According to r2SCAN with HSE06 band edges, the N_i defect in Hf3O3N2 (space group Cm, no. 8) (at the defect's most favorable μ limit) has a formation energy in the +3 charge state with the Fermi level at the valence band maximum of -0.25 eV, a formation energy in the +2 charge state with the Fermi level at the valence band maximum of 1.19 eV, a formation energy in the 0 charge state with the Fermi level at the valence band maximum of 3.39 eV and a formation energy in the -1 charge state with the Fermi level at the valence band maximum of 5.21 eV.
According to r2SCAN+rVV10 with HSE06 band edges, the K_Ba defect in BaCaMgAsP (space group Cmc21, no. 36) (at the defect's most favorable μ limit) has a formation energy in the 0 charge state with the Fermi level at the valence band maximum of 0.86 eV and a formation energy in the -1 charge state with the Fermi level at the valence band maximum of 0.89 eV.
According to r2SCAN with HSE06 band edges, the La_Sr defect in Ba6SrZr(BO3)6 (space group R-3, no. 148) (at the defect's most favorable μ limit) (remark: further charges may be stable) has a formation energy in the +1 charge state with the Fermi level at the valence band maximum of -3.85 eV, a formation energy in the 0 charge state with the Fermi level at the valence band maximum of 0.61 eV and a formation energy in the -1 charge state with the Fermi level at the valence band maximum of 7.04 eV.
At the r2SCAN+rVV10 with HSE06 band edges level, the Te_i defect in ZnBeTe2 (space group Pmn21, no. 31) (at the defect's most favorable μ limit) (remark: further charges may be stable) shows a formation energy in the +2 charge state with the Fermi level at the valence band maximum of 3.19 eV, a formation energy in the +1 charge state with the Fermi level at the valence band maximum of 3.16 eV, a formation energy in the 0 charge state with the Fermi level at the valence band maximum of 3.46 eV, a formation energy in the -1 charge state with the Fermi level at the valence band maximum of 5.82 eV and a formation energy in the -2 charge state with the Fermi level at the valence band maximum of 8.03 eV.
According to r2SCAN with HSE06 band edges, the V_O defect in wolframite-type magnesium tungstate (space group P2/c, no. 13) (4g site at (0.28, 0.39, 0.06), under growth conditions most favorable to the defect) (remark: further charges may be stable) has a formation energy in the +2 charge state with the Fermi level at the valence band maximum of -4.50 eV, a formation energy in the +1 charge state with the Fermi level at the valence band maximum of -1.38 eV and a formation energy in the 0 charge state with the Fermi level at the valence band maximum of 2.22 eV.
According to r2SCAN with HSE06 band edges, the Al_Si defect in Ag10Si3S11 (space group P-1, no. 2) (2i site, fractional coordinates 0.19, 0.18, 0.06, growth regime where this defect forms most readily) has a formation energy in the 0 charge state with the Fermi level at the valence band maximum of 1.01 eV and a formation energy in the -1 charge state with the Fermi level at the valence band maximum of 1.17 eV.
According to r2SCAN with HSE06 band edges, the Ba_Cs defect in cesium nitrite (space group P3121, no. 152) (in equilibrium with the host's decomposition products) (remark: further charges may be stable) has a formation energy in the +1 charge state with the Fermi level at the valence band maximum of -1.02 eV and a formation energy in the 0 charge state with the Fermi level at the valence band maximum of 1.16 eV.
According to r2SCAN with HSE06 band edges, the Sn_i defect in In4Sn3O12 (space group P1, no. 1) (at the defect's most favorable μ limit) (remark: further charges may be stable) has a formation energy in the +4 charge state with the Fermi level at the valence band maximum of -6.82 eV, a formation energy in the +3 charge state with the Fermi level at the valence band maximum of -4.21 eV and a formation energy in the 0 charge state with the Fermi level at the valence band maximum of 3.90 eV.
According to r2SCAN+rVV10 with HSE06 band edges, the Ag_Cd defect in AgCd2InSe4 (space group I-42m, no. 121) (at the defect's most favorable μ limit) has a formation energy in the 0 charge state with the Fermi level at the valence band maximum of 0.95 eV and a formation energy in the -1 charge state with the Fermi level at the valence band maximum of 1.11 eV.
At the r2SCAN+rVV10 with HSE06 band edges level, the Cl_S defect in α-mercury sulfide (at the defect's most favorable μ limit) shows a formation energy in the +1 charge state with the Fermi level at the valence band maximum of -0.57 eV, a formation energy in the 0 charge state with the Fermi level at the valence band maximum of 1.55 eV and a formation energy in the -1 charge state with the Fermi level at the valence band maximum of 2.90 eV.
At the r2SCAN+rVV10 with HSE06 band edges level, the Cr_Ti defect in Ba3TiS5 (space group I4/mcm, no. 140) (at the defect's most favorable μ limit) shows a formation energy in the +2 charge state with the Fermi level at the valence band maximum of 0.15 eV, a formation energy in the +1 charge state with the Fermi level at the valence band maximum of -0.07 eV, a formation energy in the 0 charge state with the Fermi level at the valence band maximum of 0.14 eV, a formation energy in the -1 charge state with the Fermi level at the valence band maximum of 1.49 eV and a formation energy in the -2 charge state with the Fermi level at the valence band maximum of 3.66 eV.
According to r2SCAN with HSE06 band edges, the O_S defect in HP2-silicon disulfide (lattice site 4e (0.41, 0.14, 0.58), growth environment where the defect forms most readily) has a formation energy in the 0 charge state with the Fermi level at the valence band maximum of 0.53 eV.
According to r2SCAN with HSE06 band edges, N on O's site in Ag2MgGeO4 (space group I-4) (in equilibrium with the phases into which the crystal would decompose) has a formation energy in the +1 charge state with the Fermi level at the valence band maximum of 4.07 eV, a formation energy in the 0 charge state with the Fermi level at the valence band maximum of 4.78 eV and a formation energy in the -1 charge state with the Fermi level at the valence band maximum of 6.63 eV.
At the r2SCAN+rVV10 with HSE06 band edges level, the Er_Mg defect in Mg4Se3S (space group Pmn21, no. 31) (4b position, fractional coordinates 0.24, 0.67, 0.0, optimal growth conditions for forming the defect) (remark: further charges may be stable) shows a formation energy in the +1 charge state with the Fermi level at the valence band maximum of -1.83 eV, a formation energy in the 0 charge state with the Fermi level at the valence band maximum of 1.62 eV and a formation energy in the -1 charge state with the Fermi level at the valence band maximum of 6.06 eV.
At the r2SCAN with HSE06 band edges level, the V_P defect in CuPt-ordered Ga2AsP (at the defect's most favorable μ limit) (remark: further charges may be stable) shows a formation energy in the +1 charge state with the Fermi level at the valence band maximum of 1.97 eV, a formation energy in the 0 charge state with the Fermi level at the valence band maximum of 2.57 eV, a formation energy in the -1 charge state with the Fermi level at the valence band maximum of 3.27 eV, a formation energy in the -2 charge state with the Fermi level at the valence band maximum of 4.38 eV and a formation energy in the -3 charge state with the Fermi level at the valence band maximum of 5.39 eV.
According to r2SCAN with HSE06 band edges, F on O's site in Ba2ScO3F (space group I4mm) (site 2a at 0 0 0.48, in the growth that favours it most) has a formation energy in the +1 charge state with the Fermi level at the valence band maximum of -3.28 eV and a formation energy in the -1 charge state with the Fermi level at the valence band maximum of 5.92 eV.
At the r2SCAN with HSE06 band edges level, Ca vacancy in CaMg3(CO3)4 (space group R32) (in the growth that favours it most) (remark: further charges may be stable) shows a formation energy in the +2 charge state with the Fermi level at the valence band maximum of 4.69 eV, a formation energy in the -1 charge state with the Fermi level at the valence band maximum of 4.36 eV and a formation energy in the -2 charge state with the Fermi level at the valence band maximum of 6.85 eV.
At the r2SCAN+rVV10 with HSE06 band edges level, the Sb_Ge defect in AgInGeTe4 (space group I-4, no. 82) (at the defect's most favorable μ limit) (remark: further charges may be stable) shows a formation energy in the +1 charge state with the Fermi level at the valence band maximum of 0.25 eV and a formation energy in the 0 charge state with the Fermi level at the valence band maximum of 0.99 eV.
At the r2SCAN with HSE06 band edges level, interstitial O in La2WO6 (space group Pmn21) (in the growth that favours it most) (remark: further charges may be stable) shows a formation energy in the +3 charge state with the Fermi level at the valence band maximum of -1.10 eV, a formation energy in the +2 charge state with the Fermi level at the valence band maximum of -0.19 eV, a formation energy in the +1 charge state with the Fermi level at the valence band maximum of 0.69 eV, a formation energy in the 0 charge state with the Fermi level at the valence band maximum of 2.09 eV and a formation energy in the -1 charge state with the Fermi level at the valence band maximum of 3.83 eV.
At the r2SCAN with HSE06 band edges level, the F_S defect in zinc blende beryllium sulfide (at the defect's most favorable μ limit) (remark: further charges may be stable) shows a formation energy in the +1 charge state with the Fermi level at the valence band maximum of -0.52 eV and a formation energy in the -1 charge state with the Fermi level at the valence band maximum of 6.95 eV.
According to r2SCAN with HSE06 band edges, the V_P defect in CuAu-ordered InGaP2 (space group P-4m2, no. 115) (at the defect's most favorable μ limit) has a formation energy in the +3 charge state with the Fermi level at the valence band maximum of 1.42 eV, a formation energy in the +2 charge state with the Fermi level at the valence band maximum of 1.44 eV, a formation energy in the +1 charge state with the Fermi level at the valence band maximum of 1.09 eV, a formation energy in the 0 charge state with the Fermi level at the valence band maximum of 2.22 eV, a formation energy in the -2 charge state with the Fermi level at the valence band maximum of 4.91 eV and a formation energy in the -3 charge state with the Fermi level at the valence band maximum of 6.71 eV.
At the r2SCAN with HSE06 band edges level, the Se_Zn defect in defect chalcopyrite zinc aluminum selenide (at the defect's most favorable μ limit) (remark: further charges may be stable) shows a formation energy in the +2 charge state with the Fermi level at the valence band maximum of 0.19 eV, a formation energy in the +1 charge state with the Fermi level at the valence band maximum of 0.50 eV, a formation energy in the 0 charge state with the Fermi level at the valence band maximum of 1.33 eV, a formation energy in the -1 charge state with the Fermi level at the valence band maximum of 3.39 eV and a formation energy in the -2 charge state with the Fermi level at the valence band maximum of 5.43 eV.
According to r2SCAN with HSE06 band edges, the V_Ag defect in AgAlGe2O6 (space group C2/c, no. 15) (in equilibrium with the host's decomposition products) (remark: further charges may be stable) has a formation energy in the 0 charge state with the Fermi level at the valence band maximum of 0.36 eV and a formation energy in the -1 charge state with the Fermi level at the valence band maximum of 1.73 eV.
According to r2SCAN with HSE06 band edges, the F_O defect in BiMg2O2(PO4) (space group Pnma, no. 62) (Wyckoff position 8d at (0.0, 0.5, 0.83), chemical potential limit that minimizes the defect formation energy) has a formation energy in the +1 charge state with the Fermi level at the valence band maximum of -2.12 eV, a formation energy in the 0 charge state with the Fermi level at the valence band maximum of 2.00 eV and a formation energy in the -1 charge state with the Fermi level at the valence band maximum of 5.66 eV.